crystal, symmetry, case, method, result
Rb2Nb3Cl9, C2/m, evaluated at temperature T = 300 K, r2SCAN+rVV10, lattice thermal conductivity 0.45 W m⁻¹ K⁻¹; isotopically pure lattice thermal conductivity 0.45 W m⁻¹ K⁻¹; lattice thermal conductivity κL for 100 nm grains 0.40 W m⁻¹ K⁻¹; phonon thermal diffusivity 0.30 mm²/s; CV 1.47 MJ/(m³ K); heat-capacity-weighted relative anharmonic linewidth (% of phonon frequency) 3.3
bismuth indate (BiInO3), Pnma, -, DFT-r2SCAN, "orientation-averaged linear expansion coefficient α(300 K) 7.7 ppm/°C; mean CLTE, 300 K to 1000 K 8.7 ppm/°C; αL (full QHA, 300 K) 8.0 ppm/°C; Gruneisen constant at room temperature 1.32; isochoric temperature derivative of pressure at room temperature 3.3 MPa/K; relative volume increase due to zero-point motion 0.56 % of volume"
Mg2VO3(PO4), Cm, evaluated at temperature T = 300 K, DFT-r2SCAN, lattice thermal conductivity along the a axis within a single 100 nm grain 2.4 W m⁻¹ K⁻¹; lattice thermal conductivity κL of an individual 100 nm crystallite along the b axis 2.2 W m⁻¹ K⁻¹; phonon thermal conductivity in the c direction inside one 100 nm grain 2.5 W m⁻¹ K⁻¹
BeCd2Zn5Te8, R3m, "neutral Zn vacancy (site 3 of 5), 48-atom cell", DFT-r2SCAN, average outward relaxation of the first-neighbor shell around the defect -0.140 Å; max. displacement of host atoms 0.290 Å